Simulation summary

formula; space group; theory; r2SCAN-calculated gap in the absence of spin-orbit effects [eV]
Rb3AsSe16; Fd-3; r2SCAN; 1.27